Calculated properties

formula  space group  theory  result
tetragonal LiYO2  I41/amd  r2SCAN  cell volume V 204.3 Å³; number of atoms in the cell 16
Sc3Tl  Pm-3m  r2SCAN  cell volume V 92.32 Å³; number of formula units Z 1
NiCuSb$_2$  P-3m1  PBEsol  cell volume V 71.54 Å³; number of atoms in the cell 4
Pb$_3$Zr$_2$TiO$_9$  Amm2  SevenNet-l3i5+D3(BJ) (machine-learned potential)  cell volume V (30 atoms) 423.6 Å³